Simulation summary

HfNbV4 (No. 216) by HSE => unit cell volume 368.4 Å³, number of formula units Z 4